Simulation summary

r2SCAN+rVV10 with HSE06 band edges run on InAlTe3 [Cc], Te on In's site (remark: further charges may be stable) finished: number of unpaired electrons in the +1 charge state = 0.00, number of unpaired electrons in the 0 charge state = 1, number of unpaired electrons in the -1 charge state = 0.00, number of unpaired electrons in the -2 charge state = 1, number of unpaired electrons in the -3 charge state = 0.00
r²SCAN run on ZnAu2F8 [P4/mcc, no. 124] finished: average net Bader charge per Zn atom = 1.58 e, average net Bader charge per Au atom = 1.58 e, average net Bader charge per F atom = -0.59 e
r²SCAN run on BaMgSe2 [P63/mmc, no. 194] finished: lowest zone-centre optic mode frequency (negative when imaginary) = 47.50 1/cm
HSE06 + spin-orbit coupling run on TlAlCl4 (thallium tetrachloroaluminate) [Pnma, no. 62], electrons finished: Seebeck coefficient α for a doping density of 1e+18/cm³ at 900 K = -750 μV/K, Seebeck coefficient α for a doping density of 1e+19/cm³ at 900 K = -552 μV/K, Seebeck coefficient α for a doping density of 1e+20/cm³ at 900 K = -353 μV/K, Seebeck coefficient α for a doping density of 1e+21/cm³ at 900 K = -148 μV/K
r²SCAN run on Al2O3 (alumina) [Pnnm, no. 58] finished: ΔEf = -3.17 eV per atom [measured: Al2O3 (α, R-3c): formation enthalpy = -1675.7 kJ/mol]
r²SCAN run on ScRhAuZn [F-43m, no. 216] finished: Fermi-level DOS projected onto Sc 3d orbitals (per eV per Sc atom) = 0.59, Fermi-level DOS projected onto Rh 4d orbitals (per eV per Rh atom) = 0.70, Fermi-level DOS projected onto Au 5d orbitals (per eV per Au atom) = 0.12, Fermi-level DOS projected onto Zn 3d orbitals (per eV per Zn atom) = 0.007
r²SCAN run on KAg3F4 [Pm-3n, no. 223] finished: ΔEf = -1.55 eV per atom
r²SCAN run on Sc12Ni5Al [Immm] finished: CIE 1976 lightness = 78, CIE a* = 0.00, CIELAB b* (+ yellow, − blue) = 5, CIELAB chroma C* = 5
r2SCAN+rVV10 run on Ca5Sb3 [P63/mcm, no. 193] finished: d ln μ/d ln V of the magnetic moment μ = -0.19, K = 38.5 GPa
r2SCAN+U+rVV10 run on Sn2MoF8 [P-1, no. 2] finished: K/G = 1.66, longitudinal sound velocity vL = 2.93 km/s, shear wave velocity = 1.70 km/s, mean sound velocity vm = 1.88 km/s, Debye temperature (ΘD) = 226 K, κ_min = 0.57 W/m-K
r2SCAN shifted to the HSE06 gap run on GdBN2 [R-3c, no. 167] finished: static refractive index n(0) = 2.39, ion-clamped dielectric constant = 5.73, index of refraction n for 589 nm light = 2.49, long-wavelength Δn = 0.095, birefringence at 589 nm = 0.104, Abbe number Vd = 20
r²SCAN run on Zr3Fe8Ga [R3m, no. 160] (remark: metallic, and in good metals electrons carry most of the heat) finished: K/G = 1.92, longitudinal sound velocity vL = 5.59 km/s, shear wave velocity = 3.10 km/s, mean sound velocity vm = 3.45 km/s, Debye temperature (ΘD) = 423 K, κ_min = 1.1 W/m-K
r²SCAN run on Rh3Sn [Pm-3m, no. 221] finished: lattice parameter along the a axis = 3.924 Å
r²SCAN run on half-Heusler ScAuSn finished: electron effective mass m* = 0.54 m_0
r²SCAN run on ScPdAg [Cmcm, no. 63] finished: worst-axis resistivity scaling figure of merit ρ0 × λ = 22.5 ×10⁻¹⁶ Ω m²
r²SCAN run on (010) La2Ni2Zn surface [Immm, no. 71], no spin finished: surface energy per unit area = 0.92 J m⁻²